DFT results

Mg(ClO₄)₂ (space group P2₁/c) was studied in r2SCAN meta-GGA, where its density ρ equals 2.62 g/cc, its decomposition energy ΔEd (compound minus competing phases) equals 83 meV per atom and its cohesive energy Ec equals 2.99 eV per atom. Experiment gives it a density of 2.6 g/cm³ (anhydrous).
Within r2SCAN meta-GGA, HfPtZnGa₄ (space group P4/mmm) is found to have a density ρ of 10.11 g/cc, a decomposition energy ΔEd (compound minus competing phases) of 46 meV per atom, a cohesive energy Ec of 4.02 eV per atom and a N(EF) of 0.31 per eV per atom.
K2ZnI4 (space group P21/m) was studied in r²SCAN+rVV10, where its density ρ equals 3.87 g/cc, its decomposition energy ΔEd (compound minus competing phases) equals -10 meV per atom and its cohesive energy Ec equals 2.60 eV per atom.
Within r2SCAN meta-GGA, Hf₃Nb₂Si₃ (space group P6₃/mcm) is found to have a density ρ of 9.59 g/cc, a cohesive energy Ec of 6.56 eV per atom and a N(EF) of 0.54 per eV per atom.